When GaCrVO4Br [C2/m] is calculated with r²SCAN+U, the volume of the unit cell is 425.6 Å³, the number of atoms in the cell is 32 and the volume per atom is 13.30 Å³.